DFT results

Formula	Space group	Case	Method	Remark	Result
Mo2CrS2Se4	P3m1	-3% biaxial strain in the (0001) plane, other dimensions held	rVV10	not the ground state; doubtful; without LO-TO splitting	highest optical phonon frequency at Γ 463 1/cm
Sc3Cu2Al4	C2/m, monoclinic	-	DFT (r2SCAN)	-	nearest-neighbour bond length d(Cu–Al) 2.45 Å; nearest-neighbour bond length d(Sc–Al) 2.88 Å; nearest-neighbour bond length d(Sc–Cu) 2.93 Å